Calculated properties

ScIr3B4 in P63/m was studied in r2SCAN+rVV10, where its magnetic moment equals 0.00 μB/atom.
Within DFT (r2SCAN), Cd2AuGaO4 in C2/m is found to have a magnetic moment of 0.00 μB/atom.
Within DFT (r2SCAN), barite-type CaSO4 in Pnma is found to have a magnetic moment of 0.00 μB/atom.
Within r2SCAN+rVV10, BiI3-type samarium triiodide (remark: 4f moments left out) is found to have a magnetic moment of 0.00 μB/atom.
orthorhombic La3Si3F2 in Cmcm was studied in DFT-PBEsol, where its magnetic moment equals 0.05 μB/atom.
Na2MoPdAs2 in P21/m was studied in DFT (r2SCAN), where its magnetic moment equals 0.00 μB/atom.
orthorhombic ZrSBr in Pmmn was studied in DFT (r2SCAN), where its magnetic moment equals 0.00 μB/atom.
rhombohedral tungsten hexaiodide in R-3 was studied in r2SCAN+rVV10, where its magnetic moment equals 0.00 μB/atom.
alpha-manganese orthogermanate was studied in DFT (r2SCAN), where its magnetic moment equals 0.00 μB/atom.
NaGeP in P213 was studied in DFT (r2SCAN), where its magnetic moment equals 0.00 μB/atom.
YZrGe in I4/mmm was studied in DFT (r2SCAN), where its magnetic moment equals 0.25 μB/atom.
tetragonal indium antimonate in P-42_1m was studied in r2SCANh, where its magnetic moment equals 0.00 μB/atom.
rhombohedral CdZn2SnTe4 in R3m was studied in r2SCAN+rVV10, where its magnetic moment equals 0.00 μB/atom.
MoNi4Be5 in P4/mmm was studied in DFT (r2SCAN), where its magnetic moment equals 0.02 μB/atom.
rhombohedral MnHfCl6 in R-3 was studied in r2SCAN+U+rVV10, where its magnetic moment equals 0.00 μB/atom.
Within PBE0, monoclinic yttrium oxyhydroxide is found to have a magnetic moment of 0.00 μB/atom.
cubic HfAuAl in F-43m was studied in r2SCANh, where its magnetic moment equals 0.00 μB/atom.
Within r2SCAN+rVV10, KVBr6 in I-4 is found to have a magnetic moment of 0.00 μB/atom.
Within DFT (r2SCAN), rhombohedral holmium sesquisulfide in R-3c (remark: 4f moments left out) is found to have a magnetic moment of 0.00 μB/atom.
SrAl2C2 in Pnma was studied in DFT (r2SCAN), where its magnetic moment equals 0.00 μB/atom.
orthorhombic KPbBrF2 in Cmcm was studied in r2SCAN+rVV10, where its magnetic moment equals 0.00 μB/atom.
Within HSE06+D3, hexagonal CsTlO2 in P6_3/mmc is found to have a magnetic moment of 0.00 μB/atom.
WMoSe4 in Pmm2 was studied in r2SCAN+D4, where its magnetic moment equals 0.00 μB/atom.
Lu3SbF12 in Pm was studied in DFT (r2SCAN), where its magnetic moment equals 0.00 μB/atom.